DFT results

Compound	Space group	Method	net magnetisation per magnetic atom with non-collinear spins allowed [μ_B]
cubic perovskite potassium trifluoromanganate	Pm-3m, cubic	r2SCAN+U	0.00